Calculated properties

r2SCAN gives ZrP2S6 [P42/m] a mean polar LO phonon energy of 37 meV. r²SCAN+rVV10 and r²SCAN gives orthorhombic BaP4Te2 [Pnma, no. 62] a mean polar LO phonon energy of 13 meV.